When ScLiSe₂ (space group No. 141) is calculated with r2SCAN+rVV10, the volumetric mass density is 4.32 g/cm^3, the formation energy ΔE_cp relative to the most competing phases is 34 meV/atom and the cohesion energy is 4.61 eV per atom. When SnCl₂F₂ (space group No. 64) is calculated with r²SCAN, the volumetric mass density is 3.17 g/cm^3 and the cohesion energy is 3.44 eV per atom. When AlAu₂Mg₂ (space group No. 107) is calculated with r²SCAN, the volumetric mass density is 8.94 g/cm^3, the formation energy ΔE_cp relative to the most competing phases is 105 meV/atom, the cohesion energy is 3.22 eV per atom and the Fermi-level density of states is 0.23 per eV per atom. We ran r²SCAN on CsYO2 (space group I-42d) and found that its volumetric mass density is 4.45 g/cm^3 and its formation energy ΔE_cp relative to the most competing phases is 69 meV/atom.